| crystal | symmetry | case | theory | remark | result |
|---|---|---|---|---|---|
| GdCsSe4 | P4/nbm, no. 125 | - | r2SCAN+rVV10 shifted to the HSE06 gap | - | refractive index at 589 nm (across c) 3.11; refractive index at 589 nm (along c) 2.39 |
| Ge4Te7Se | P3m1, no. 156 | - | DFT-LDA | - | density of states within about 0.4 eV of the Fermi level 0.555 states/eV per atom; highest zone-centre vibration of the computed cell 175.5 cm⁻¹ |
| Sc2GeTe4 | C2/m, no. 12 | - | HSEsol | - | formation energy -1.02 eV/atom |
| Al2GaCu3Se6 | C2, no. 5 | magnesium substitutional on aluminum, site 2b at 0 0.75 0.5, in the growth that favours it most | r2SCAN with HSE06 band edges | - | formation energy with Fermi level at valence band top (charge 0) 0.90 eV; formation energy with Fermi level at valence band top (charge -1) 0.98 eV |
| Co3FrO6 | C2/m, no. 12 | - | r2SCAN+U | - | field gradient Vzz (Fr) -49.1 ×10²¹ V/m²; field gradient's asymmetry (Fr) 0.05 |
| Gd4Te7 | P-4m2 | - | HSE06 hybrid DFT | without scattering by electrons or spins, k-mesh untested; metallic, and in good metals electrons carry most of the heat; the lattice part leaves out scattering by electrons, so may be too high | lattice thermal conductivity along a at 300 K by the Boltzmann equation in HSE06 1.44 W/(m K); lattice thermal conductivity along b at 300 K by the Boltzmann equation in HSE06 1.44 W/(m K); lattice thermal conductivity along c at 300 K by the Boltzmann equation in HSE06 0.81 W/(m K); mean lattice thermal conductivity with one isotope of each element at 300 K by the Boltzmann equation in HSE06 1.24 W/(m K); lattice thermal conductivity in its best direction at 300 K by the Boltzmann equation in HSE06 1.44 W/(m K) |
| Ti2AuN | P63/mmc | - | r2SCAN meta-GGA | - | density 9.55 g/cm³; energy above competing phases 38 meV/atom; cohesive energy 5.60 eV/atom; states at Fermi level 0.37 per eV per atom |
| C14H19NO5 | P1, no. 1 | - | r2SCAN+rVV10 | - | bulk over shear modulus 1.96; longitudinal sound speed 3.82 km/s; transverse sound speed 2.11 km/s; mean sound speed 2.35 km/s; Debye temperature 339 K; minimum lattice thermal conductivity 1.1 W/(m K) |
| AlY2Si2 | Immm, no. 71 | -1% biaxial strain in the (001) plane | DFT (PBEsol) | - | lowest optical phonon at the zone centre (negative if imaginary) 148.5 cm⁻¹ |
| RbTlGeSeS2 | C2/m | - | r2SCAN+rVV10 | - | distance to the next valence band 0.08 eV |
| Tl6MnNbS8 | P-43m | - | r2SCAN+rVV10 | - | magnetic moment 0.12 μB/atom |
| Cu3O2F2 | P21/c | - | HSE06 hybrid DFT | - | theoretical band gap 3.63 eV |
| B2 cobalt aluminide | Pm-3m, no. 221 | - | DFT (PBEsol) | doubtful: the average over energy may be far from the value at the Fermi level itself, and can even change the other way | density of states within about 0.4 eV of the Fermi level 0.508 states/eV per atom |
| Al2InAs3 | Cm, no. 8 | Imm2 order | mBJ | - | median energy of the optical transitions 4.673 eV |
| NaPSe3(010) | C2/m, no. 12 | 15.3 Å film | HSE06 hybrid DFT | - | theoretical smallest direct gap 2.270 eV |
| antimony sulfobromide | Pnma, no. 62 | - | r2SCAN+rVV10 | - | elastic constant (C11) 32.8 GPa; elastic constant (C12) 13.4 GPa; elastic constant (C13) 15.6 GPa; elastic constant (C22) 68.8 GPa; elastic constant (C23) 16.1 GPa; elastic constant (C33) 32.4 GPa |